Simulation summary

With DFT (r2SCAN), we obtain for the Ru–Y exchange defect in Ru2Y5 (C2/c, no. 15) (charge: 0) an antisite pair formation energy (nearby sites) of 4.68 eV.
Calculations on N4P2SSi (P21, no. 4) with DFT (r2SCAN) yield a formation enthalpy of -0.59 eV per atom.
With DFT (r2SCAN), we obtain for Ca3Ga3Ge3O14 (P321, no. 150) an absolute value of the nuclear quadrupole coupling constant of gallium of 28.0 MHz and a highest Ga NQR frequency of 14.5 MHz.
With DFT (r2SCAN), we obtain for HfNb3Ta (Cmcm, no. 63) an unscreened Drude ħω_p of 6.18 eV, a smallest eigenvalue of the unscreened plasma frequency tensor of 4.86 eV, a lowest plasmon energy of 13.20 eV, a −Re(ε)/Im(ε) at a wavelength of 633 nm of 0.67, an αs (opaque sample) of 31 % and a light transmittance τv of a 10 nm layer of 37 %.
Calculations on AlGaZn (C2/m, no. 12) with DFT (r2SCAN) yield an atomic volume of 16.3 Å³ per atom.
With EAM (force field), we obtain for Al6Ni5 (Immm, no. 71) (remark: without LO-TO splitting) a top zone-centre optical mode of 392 cm-1.
Calculations on La2AgAu3Sn4 (P-4m2) with DFT (r2SCAN) yield an unscreened Drude ħω_p of 4.10 eV, a smallest eigenvalue of the unscreened plasma frequency tensor of 3.21 eV, a lowest plasmon energy of 12.09 eV, a −Re(ε)/Im(ε) at a wavelength of 633 nm of 0.00, an αs (opaque sample) of 42 % and a light transmittance τv of a 10 nm layer of 22 %.
Calculations on the (110) surface plane of half-Heusler AsCoTi (AsCoTi-terminated, with AsCoTi beneath) with DFT (r2SCAN) yield a calculated Eg,surf of 0.21 eV.
Calculations on Te3Zr2 (C2/m, no. 12) with r²SCAN+rVV10 yield an elastic stiffness constant C11 of 107 GPa, an elastic stiffness constant C12 of 25.3 GPa, an elastic stiffness constant C13 of 40.6 GPa, an elastic stiffness constant C22 of 102 GPa, an elastic stiffness constant C23 of 37.1 GPa and an elastic stiffness constant C33 of 86.0 GPa.
Calculations on BaN2Rh2Sr (P-4m2, no. 115) with DFT (r2SCAN) yield a ⟨q_Bader⟩(Ba) of 1.33 e, a ⟨q_Bader⟩(Sr) of 1.45 e, a ⟨q_Bader⟩(Rh) of -0.12 e and a ⟨q_Bader⟩(N) of -1.27 e.
With HISS, we obtain for Al3CuRh2 (Cmmm, no. 65) (remark: without LO-TO splitting) a top zone-centre optical mode of 354 cm-1.
Calculations on MoNTa (P4/nmm, no. 129) (temperature: 600 K) with DFT (r2SCAN) (remark: metallic, and in good metals electrons carry most of the heat; by PBEsol + spin-orbit coupling, their part is 63 W/(m K) at 300 K; the lattice part leaves out scattering by electrons, so may be too high) yield a phonon thermal conductivity along the a axis of 24 W m-1 K-1, a lattice thermal conductivity along [010] of 24 W m-1 K-1 and a lattice thermal conductivity along the c axis of 9.2 W m-1 K-1.